Computed values

| Formula | Space group | Theory | Remark | Net magnetic moment per formula unit [μB] |
|---|---|---|---|---|
| Mn2B | I4/mcm | PBE | - | 0.00 |
| tetragonal Al₄BAs₅ | #82 | HSEsol | - | 0.00 |
| monoclinic ScW | #13 | r²SCAN | the magnetic order is undecided | 0.00 |
| orthorhombic La₄IrPt₃ | #25 | r²SCAN | - | 0.00 |
| orthorhombic aluminium molybdate | - | HSE06 | - | 0.00 |
| monoclinic Nb₅Fe | #12 | r²SCAN | another spin order may be lower | 0.53 |
| rhombohedral indium monochloride | #146 | r2SCAN+rVV10 | - | 0.00 |
| SrCaHgSn | P4/nmm | r²SCAN | - | 0.00 |
| orthorhombic Ge₅Si | #20 | r2SCANh | - | 0.00 |
| orthorhombic Mo₂NbVSe₈ | #25 | rVV10 | another spin order may be lower | 0.66 |
| trigonal Cu₅TeS₄ | #164 | HSE06+D3 | - | 0.19 |
| monoclinic Cs₃LaF₆ | #14 | r²SCAN | - | 0.00 |
| MnRh2O4 | Fd-3m | PBE+U | - | 0.00 |
| GaGeTe3 | P-31m | r2SCAN+rVV10 | - | 0.00 |
| PdAg2 | C2/m | r²SCAN | - | 0.00 |
| K3CrCl5 | Cmcm | r2SCAN+U+rVV10 | - | 0.00 |
| cubic LiZrPtIn | #216 | r²SCAN | - | 0.00 |
| cubic NbRuCo₄ | #216 | PBEsol | - | 5.78 |
| trigonal Co₃NiGa₂ | #164 | r²SCAN | another spin order may be lower | 3.44 |
| monoclinic Co₂P₅O₁₅ | #13 | r2SCAN+U | the magnetic order is undecided | 0.00 |
| trigonal MgCrTeO₆ | #149 | HSE06 | another spin order may be lower | 2.00 |
| CsRbNbF6 | P-31c | r²SCAN | - | 1.00 |
| cubic VTi₃ | #225 | LDA | - | 0.00 |
| CaGeP | P4/nmm | r²SCAN | - | 0.00 |